Simulation summary

Crystal; Space group; Case; Functional; Remark; Result
GaAu6Ba2; P-3m1; -; r2SCAN; -; "E_hull 96 meV/atom; E_coh 3.60 eV per atom; N(E_F) 0.34 per eV per atom; γ_bare 7.20 mJ/(mol K²); mass density 12.01 g/cm3; formation energy per atom including spin-orbit coupling -0.526 eV per atom"
melt-quenched amorphous Si0.652B0.12N0.228:H (8 at.% H, 2.279 g/cm3); -; -; r2SCAN+rVV10; "a learned potential made the glass; the alloy has partly unmixed"; "vibrational contribution to the entropy at 300 K 1.80 k_B per atom; zero-point vibrational energy 96.7 meV/atom"
GaSrGeH; P3m1; -; r2SCAN; -; "heat capacity at 50 K and constant volume 27.6 J/(mol K); heat capacity at 100 K and constant volume 52.8 J/(mol K); heat capacity at 200 K and constant volume 69.2 J/(mol K); heat capacity at 298 K and constant volume 76.8 J/(mol K); heat capacity at 600 K and constant volume 90.0 J/(mol K); heat capacity at 1000 K and constant volume 95.6 J/(mol K)"
Ba(ClO3)2·H2O; C2/c; -; r2SCAN; -; "phonon entropy S_ph(50 K) 32 J/(mol K); phonon entropy S_ph(100 K) 94 J/(mol K); phonon entropy S_ph(200 K) 191 J/(mol K); phonon entropy S_ph(298 K) 264 J/(mol K); phonon entropy S_ph(600 K) 424 J/(mol K); phonon entropy S_ph(1000 K) 557 J/(mol K)"
cadmium indium selenide (CdIn2Se4); I-42m; -; r2SCAN+rVV10; -; "phonon entropy S_ph(50 K) 51.1 J/(mol K); phonon entropy S_ph(100 K) 120.4 J/(mol K); phonon entropy S_ph(200 K) 221.2 J/(mol K); phonon entropy S_ph(298 K) 286.3 J/(mol K); phonon entropy S_ph(600 K) 406.0 J/(mol K); phonon entropy S_ph(1000 K) 494.2 J/(mol K)"
Ga2AgNi2; P-3m1; -; PBEsol+DMFT; -; Sommerfeld coefficient 6.280 mJ/(mol K²)
GaTaPt2; P4/mmm; -; r2SCAN; -; "E_hull 141 meV/atom; E_coh 6.14 eV per atom; N(E_F) 0.74 per eV per atom; γ_bare 7.04 mJ/(mol K²); mass density 17.22 g/cm3; formation energy per atom including spin-orbit coupling -0.581 eV per atom"
Ni5CoV2; Pbam; -; r2SCAN; -; "E_hull 52 meV/atom; E_coh 4.81 eV per atom; N(E_F) 0.87 per eV per atom; γ_bare 16.48 mJ/(mol K²); mass density 8.61 g/cm3"
Ce3La6N10; C2/m; -; r2SCAN, harmonic, at constant volume; -; harmonic heat capacity at 298 K by r2SCAN 422 J/(mol K)
(100)-oriented CoLaGeN surface; P4/nmm; 3.8 Å film; PBEsol+DMFT; -; Sommerfeld coefficient 18.480 mJ/(mol K²)
HfTiCSe; P63mc; -; r2SCAN; -; "E_hull 12 meV/atom; E_coh 6.55 eV per atom; N(E_F) 0.24 per eV per atom; γ_bare 2.24 mJ/(mol K²); mass density 8.97 g/cm3; formation energy per atom including spin-orbit coupling -1.250 eV per atom"
La6RhIr2Pd; R3; -; r2SCAN; -; "E_hull 42 meV/atom; E_coh 5.44 eV per atom; N(E_F) 0.66 per eV per atom; γ_bare 15.6 mJ/(mol K²); mass density 7.81 g/cm3; formation energy per atom including spin-orbit coupling -0.683 eV per atom"
WInO2; C2/m; -; r2SCAN+U; -; "heat capacity at 50 K and constant volume 26.0 J/(mol K); heat capacity at 100 K and constant volume 45.2 J/(mol K); heat capacity at 200 K and constant volume 71.2 J/(mol K); heat capacity at 298 K and constant volume 84.0 J/(mol K); heat capacity at 600 K and constant volume 95.2 J/(mol K); heat capacity at 1000 K and constant volume 98.0 J/(mol K)"
Cu3Sn phase; -; -; r2SCAN; -; "volume change on formation from the elements -9.40 %; energy of formation ΔE_f -0.76 kJ/mol; energy relative to the lowest-energy decomposition products 9.24 kJ/mol; Young's modulus E 128.900 GPa; bulk modulus 124.6 GPa; shear modulus (μ) 48.5 GPa"
TiPt7; I4/mmm; -; PBEsol+DMFT; -; Sommerfeld coefficient 17.744 mJ/(mol K²)
ZrRu2Si2; I4/mmm; -; r2SCAN; -; "E_hull 26 meV/atom; E_coh 6.36 eV per atom; N(E_F) 0.32 per eV per atom; γ_bare 3.75 mJ/(mol K²); mass density 7.48 g/cm3"
ZnPdTiMg; F-43m; -; r2SCAN; -; "E_hull 84 meV/atom; E_coh 3.40 eV per atom; N(E_F) 0.59 per eV per atom; γ_bare 5.60 mJ/(mol K²); mass density 6.47 g/cm3"
nickel monotelluride (NiTe); Cmcm; -; PBEsol+DMFT; -; Sommerfeld coefficient 3.364 mJ/(mol K²)
Nb3WS7Te; Pm; -2.4% biaxial strain in the (001) plane; PBEsol+DMFT; -; Sommerfeld coefficient 20.46 mJ/(mol K²)
Ga3Pd12Mg; P4/mmm; -; r2SCAN; -; "E_hull 51 meV/atom; E_coh 4.16 eV per atom; N(E_F) 0.85 per eV per atom; γ_bare 32.2 mJ/(mol K²); mass density 10.6 g/cm3"
ZnFe2Zr6; Immm; -; r2SCAN; -; "E_hull 122 meV/atom; E_coh 5.01 eV per atom; N(E_F) 0.76 per eV per atom; γ_bare 16.20 mJ/(mol K²); mass density 6.77 g/cm3"
Fe2PtAlC; P4/mmm; on the lattice of Fe2NiAlC; PBEsol+DMFT; -; Sommerfeld coefficient 18.400 mJ/(mol K²)
GaPd4Pt4; I4/mmm; on the lattice of Pt4Ni4Ga; PBEsol+DMFT; -; Sommerfeld coefficient 20.556 mJ/(mol K²)
iron digermanide (FeGe2); P42/mnm; -; PBEsol+DMFT; -; Sommerfeld coefficient 0.579 mJ/(mol K²)
CrPd2; Pnma; -; r2SCAN; -; "E_hull 0.0 meV/atom; E_coh 4.05 eV per atom; N(E_F) 1.00 per eV per atom; γ_bare 7.08 mJ/(mol K²); mass density 9.93 g/cm3"
W3V; I4/mmm; -; PBEsol+DMFT; -; Sommerfeld coefficient 4.236 mJ/(mol K²)
CrTe2F; R-3m; -; r2SCAN+rVV10; -; "E_hull 596 meV/atom; E_coh 3.05 eV per atom; N(E_F) 0.40 per eV per atom; γ_bare 3.76 mJ/(mol K²); mass density 5.21 g/cm3; formation energy per atom including spin-orbit coupling -0.641 eV per atom"
MoErO4Cl; C2/m; -; r2SCAN; -; "phonon entropy S_ph(50 K) 17.5 J/(mol K); phonon entropy S_ph(100 K) 55.3 J/(mol K); phonon entropy S_ph(200 K) 123.2 J/(mol K); phonon entropy S_ph(298 K) 174.3 J/(mol K); phonon entropy S_ph(600 K) 279.3 J/(mol K); phonon entropy S_ph(1000 K) 364.0 J/(mol K)"
Sc5SeS4; Immm; -; r2SCAN; -; "E_hull 42 meV/atom; E_coh 5.49 eV per atom; N(E_F) 0.53 per eV per atom; γ_bare 12.6 mJ/(mol K²); mass density 3.94 g/cm3"
Al5Zn4Ag2; Pbam; -; r2SCAN; -; "E_hull 96 meV/atom; E_coh 2.62 eV per atom; N(E_F) 0.27 per eV per atom; γ_bare 6.9 mJ/(mol K²); mass density 5.73 g/cm3"
NiCoW8; P4/m; 1 + 1 superlattice; PBEsol+DMFT; -; Sommerfeld coefficient 50.33 mJ/(mol K²)
Be2CaN2; I4/mcm; -; first-order quasi-harmonic phonons in HSE06 (with r2SCAN's k-mesh correction); -; "HSE06 direction-averaged linear CTE at 300 K 10.7 10⁻⁶/K; average linear CTE (300–1000 K, HSE06) 12.7 10⁻⁶/K; average Grüneisen parameter at 300 K (HSE06) 1.28; rate of pressure rise with temperature at constant volume (HSE06, 300 K) 3.05 MPa/K; B_Reuss at 300 K from HSE06 93.1 GPa; isobaric molar heat capacity at 300 K using the HSE06 hybrid functional 77.0 J/(mol K)"